Calculated properties

| Crystal | Symmetry | Method | Result |
|---|---|---|---|
| Ce1 Hf7 O16 | P1, No. 1 | r2SCAN | mean onsite force constant of the cerium atoms 335 N/m; mean onsite force constant of the hafnium atoms 345 N/m; mean onsite force constant of the oxygen atoms 215 N/m |
| Zr3Cu | P4/mmm | r2SCAN | mean onsite force constant of the zirconium atoms 118 N/m; mean onsite force constant of the copper atoms 47 N/m |
| F1 Te1 Y1 | P4/nmm, No. 129 | r²SCAN+rVV10 | mean onsite force constant of the yttrium atoms 115 N/m; mean onsite force constant of the tellurium atoms 116 N/m; mean onsite force constant of the fluorine atoms 63 N/m |
| SrMnO₄ (strontium manganate(VI)) | P2₁/c, No. 14 | r²SCAN+U | mean onsite force constant of the strontium atoms 84 N/m; mean onsite force constant of the manganese atoms 880 N/m; mean onsite force constant of the oxygen atoms 239 N/m |
| As1 K4 Na2 Sb1 | P6̄m2, No. 187 | r²SCAN+rVV10 | mean onsite force constant of the potassium atoms 26 N/m; mean onsite force constant of the sodium atoms 28 N/m; mean onsite force constant of the antimony atoms 54 N/m; mean onsite force constant of the arsenic atoms 40 N/m |
| Ba1 Cu1 La1 Te3 | P2₁/m, No. 11 | r²SCAN+rVV10 | mean onsite force constant of the barium atoms 59 N/m; mean onsite force constant of the lanthanum atoms 102 N/m; mean onsite force constant of the copper atoms 35 N/m; mean onsite force constant of the tellurium atoms 79 N/m |
| Cd1 O7 P2 Rb2 | P2₁/c, No. 14 | r2SCAN | mean onsite force constant of the rubidium atoms 36 N/m; mean onsite force constant of the cadmium atoms 155 N/m; mean onsite force constant of the phosphorus atoms 1006 N/m; mean onsite force constant of the oxygen atoms 339 N/m |
| Au1 Ba1 Bi1 Sr1 | F4̄3m, No. 216 | r²SCAN+rVV10 | mean onsite force constant of the barium atoms 59 N/m; mean onsite force constant of the strontium atoms 44 N/m; mean onsite force constant of the gold atoms 13 N/m; mean onsite force constant of the bismuth atoms 66 N/m |
| BaS3 | Aea2 | r²SCAN+rVV10 | mean onsite force constant of the barium atoms 75 N/m; mean onsite force constant of the sulfur atoms 132 N/m |
| Hf1 Ni1 Si1 | Pnma, No. 62 | r2SCAN | mean onsite force constant of the hafnium atoms 212 N/m; mean onsite force constant of the nickel atoms 140 N/m; mean onsite force constant of the silicon atoms 214 N/m |
| Ag1 Al1 Ge1 Te4 | I4̄, No. 82 | r²SCAN+rVV10 | mean onsite force constant of the silver atoms 52 N/m; mean onsite force constant of the aluminum atoms 129 N/m; mean onsite force constant of the germanium atoms 163 N/m; mean onsite force constant of the tellurium atoms 108 N/m |
| M-neodymium orthotantalate | - | r2SCAN | mean onsite force constant of the neodymium atoms 221 N/m; mean onsite force constant of the tantalum atoms 626 N/m; mean onsite force constant of the oxygen atoms 225 N/m |
| Ag3 Nb1 S2 Se2 | Cmm2, No. 35 | r²SCAN+rVV10 | mean onsite force constant of the silver atoms 70 N/m; mean onsite force constant of the niobium atoms 328 N/m; mean onsite force constant of the selenium atoms 133 N/m; mean onsite force constant of the sulfur atoms 148 N/m |
| monoclinic Cu₂SiS₃ | - | r2SCAN | mean onsite force constant of the copper atoms 71 N/m; mean onsite force constant of the silicon atoms 253 N/m; mean onsite force constant of the sulfur atoms 176 N/m |
| Ag3 P2 Rb3 | R3̄m, No. 166 | r²SCAN+rVV10 | mean onsite force constant of the rubidium atoms 30 N/m; mean onsite force constant of the silver atoms 84 N/m; mean onsite force constant of the phosphorus atoms 112 N/m |
| Cr2 Ti1 | Fd3̄m, No. 227 | r2SCAN | mean onsite force constant of the titanium atoms 171 N/m; mean onsite force constant of the chromium atoms 207 N/m |